| Formula | Space group | Theory | Magnetic moment [μB per formula unit] |
|---|---|---|---|
| FePt3 | P4/mmm | rVV10 | 0.00 |
| Rh<sub>3</sub>YB<sub>2</sub> | P6/mmm, No. 191 | r2SCAN+rVV10 | 0.00 |
| Bi3SnTa3WO16 | P-1 | DFT-r2SCAN | 0.00 |
| PdCo<sub>3</sub>N | Pm-3m, No. 221 | PBEsol+SOC | 5.05 |